First-principles data

r2SCAN with HSE06 band edges gives a tantalum interstitial defect (Ta_i) in zincblende GaAs an emission FWHM at 300 K for hole capture in charge state +1 of 0.26 eV.

r2SCAN+rVV10 with HSE06 band edges predicts that Mg vacancy in MgTe [F-43m] has an emission linewidth at 300 K for electron capture by the -1 charge state of 0.38 eV.

r2SCAN+rVV10 with HSE06 band edges predicts that the arsenic self-interstitial (As_i) in As2SO6 [P2_12_12, No. 18] (remark: further charges may be stable) has an emission linewidth at 300 K for electron capture by the +1 charge state of 0.80 eV.